With r²SCAN, we obtain for Ti4CoCu (space group #123) a site moments (Co) of 1.19 μB. With r²SCAN+rVV10, we obtain for BiNbO4 (010) on Nb2O5 (100) a work of separation of 0.876 J/m², a shortest distance across of 2.14 Å and an interface dipole of -2.52 eV. Calculations on LaScNi2Si2 (space group #164) with r²SCAN yield a root mean square Fermi speed of 0.49 ×10⁶ m/s, a coupling weighted logarithmic mean phonon energy of 16 meV, a coupling weighted root mean square phonon energy of 20 meV, a lambda times mean square phonon energy of 150 meV², a phonon energy below which half of lambda lies of 14 meV and a highest phonon energy of 45 meV. With r²SCAN, we obtain for Sr6ScAl(BO3)6 (space group #148) an energy above hull of 0.0 meV/atom, a cohesive energy of 6.48 eV/atom and a density of 4.19 g/cm³.